Simulation summary

amorphous In43Zn28Ga20Hf9 oxide was studied in r2SCAN (remark: a learned potential made the glass), where its static dielectric constant equals 15.013.